First-principles data

## MoB6O12 [R-3]
r²SCAN+rVV10 results
volume of the conventional unit cell (hexagonal axes): 714.2 Å³
number of formula units Z: 3